DFT results

SnZn₂La₅ (space group I4/mcm, tetragonal) by DFT-r2SCAN => calculated band-gap energy 0.00 eV
MoCuAl2 (space group P4/mmm), +2.4% biaxial strain in the (100) plane by DFT-r2SCAN => lattice parameter c 3.590 Å, density 6.277 g/cm^3, mean nearest-neighbour distance 2.634 Å, shortest Mo–neighbor distance in the first coordination shell 2.634 Å, longest Mo bond length in the first coordination shell 2.807 Å, strain component in the direction normal to (100) -3.181 %
Ba2PCl (space group R-3m) by r2SCAN+rVV10 => energy above the ground-state hull 0.0 meV atom⁻¹, cohesive energy of the solid 4.32 eV/atom, density 4.07 g/cm^3; vs expt.: density = 4.01 g/cm³ (anti-α-NaFeO2 type)
La2CuGaSe5 (space group Cmc21), Ga on Cu's site, in the growth that favours it most by r2SCAN+rVV10 with HSE06 band edges (remark: further charges may be stable) => formation energy ΔEf with the Fermi level at the center of the bandgap 0.16 eV
TaTi₃HfN₅ (space group Imm2, orthorhombic) by DFT-r2SCAN => density 9.34 g/cm^3, decomposition energy (negative if stable) 85 meV atom⁻¹, cohesive energy of the solid 6.97 eV/atom, total density of states (TDOS) at EF 0.42 per eV per atom
Co₂Fe₂V₂GeSi (space group P-4m2, tetragonal) by DFT-r2SCAN => elastic constant C11 394 GPa, elastic constant C12 109 GPa, elastic constant C13 187 GPa, elastic constant C33 315 GPa, elastic constant C44 143 GPa, elastic constant C66 66.2 GPa
AuRh₄Ti₅ (space group Pmmm, orthorhombic) by DFT-r2SCAN => number of electrons in occupied 3d states per Ti atom 2.8, centre of gravity of the occupied Ti 3d states with respect to the Fermi energy -2.34 eV, number of electrons in occupied 4d states per Rh atom 8.3, centre of gravity of the occupied Rh 4d states with respect to the Fermi energy -3.40 eV, number of electrons in occupied 5d states per Au atom 9.6, centre of gravity of the occupied Au 5d states with respect to the Fermi energy -5.31 eV
GaNb₄C₃ (space group P6₃/mmc, hexagonal) by phonons alone in r2SCAN, at 300 K => electron MFP at 300 K (r²SCAN, incl. SOC correction if any) 5.7 nm, electron-phonon resistivity ρe-ph at T = 300 K 35.50 μΩ·cm
NbPt5Al4 (space group Pmmm) by DFT-r2SCAN => electric field gradient (EFG) Vzz at niobium nuclei 2.54 ×10²¹ V/m², EFG asymmetry (Nb) 0.98, absolute value of eQV_zz/h at the niobium nucleus 19.7 MHz, highest nuclear quadrupole resonance frequency of niobium 3.01 MHz
Zn₄AuY (space group P-6m2, hexagonal) by DFT-r2SCAN => R at λ = 450 nm 53 %, R at λ = 550 nm 50 %, R at λ = 633 nm 56 %, R at λ = 650 nm 56 %
BiK₂CsCl₆ (space group C2/c, monoclinic) by r2SCAN+rVV10 => average QTAIM atomic volume of Cs 37.6 Å3, average QTAIM atomic volume of K 21.6 Å3, average QTAIM atomic volume of Bi 19.9 Å3, average QTAIM atomic volume of Cl 34.0 Å3
Co₄VZr (space group F-43m, cubic) by DFT-r2SCAN => number of electrons in occupied 4d states per Zr atom 3.3, centre of gravity of the occupied Zr 4d states with respect to the Fermi energy -2.52 eV, number of electrons in occupied 3d states per V atom 3.9, centre of gravity of the occupied V 3d states with respect to the Fermi energy -1.39 eV, number of electrons in occupied 3d states per Co atom 7.8, centre of gravity of the occupied Co 3d states with respect to the Fermi energy -2.51 eV
SnS2O6F2 (space group P21/c) by r2SCAN and r2SCAN+rVV10 => high-frequency dielectric constant ε∞ 2.76, phonon contribution to the static permittivity 8.58, optical refractive index 1.66, birefringence Δn 0.067, reflectivity below the band gap 0.062, electronic polarisability 13.7 Å³ per formula unit
Ce₃TlNa₄S₈ (space group R-3m, rhombohedral) by DFT-HSE06 => highest Ce on-site moment magnitude within atom-centered spheres 0.97 Bohr magnetons
LaAg2BiO2S2 (space group P4mm) by DFT-r2SCAN (remark: signs depend on the cell's orientation) => r51 (electronic contribution) -3.62 pm/V, r13 (electronic contribution) -3.30 pm/V, r33 (electronic contribution) 0.77 pm/V
Li₂KAsO₄ (space group I-42m, tetragonal) by DFT-r2SCAN => cell volume per atom 12.4 Å³ per atom